Formula  Symmetry  System  Theory  MLIP harmonic CV(298 K) [J/(mol K)]
Sr6Mg2Cd13As14  P-3  element: Cd  a learned potential, harmonic, at constant volume, without any electrons' part, on a structure that the potential relaxed and DFT didn't  840
CuSnP  P-3m1  -  PET-MAD, harmonic, at constant volume, on a structure that the potential relaxed and DFT didn't  70.8
FeSi3  P2/m  -  PET-MAD, harmonic, at constant volume, on a structure that the potential relaxed and DFT didn't  83.6
BiAuSc2O6  Cm  -  PET-MAD, harmonic, at constant volume, on a structure that the potential relaxed and DFT didn't  199
LiGdGe30Te24Se8  Cm  element: Li  a learned potential, harmonic, at constant volume, without any electrons' part, on a structure that the potential relaxed and DFT didn't  1555
Nb8Si  C2/m  -  PET-MAD, harmonic, at constant volume, on a structure that the potential relaxed and DFT didn't  210.6
Na2BaO  P4/nmm  -  a learned potential, harmonic, at constant volume, without any electrons' part, on a structure that the potential relaxed and DFT didn't  95.6
LaMnHfO5  P31m  -  PET-OMat, harmonic, at constant volume, on a structure that the potential relaxed and DFT didn't  160.0
Bi2PtO6  P312  -  PET-MAD, harmonic, at constant volume, on a structure that the potential relaxed and DFT didn't  177.3
YSbSe4  Pmn21  -  PET-MAD, harmonic, at constant volume, on a structure that the potential relaxed and DFT didn't  144.0
ordered Hf1.5Ti0.5N  Amm2  -  a learned potential, harmonic, at constant volume, without any electrons' part, on a structure that the potential relaxed and DFT didn't  61.8
Fe2WO6  Pbcn  -  a learned potential, harmonic, at constant volume, without any electrons' part, on a structure that the potential relaxed and DFT didn't  167.4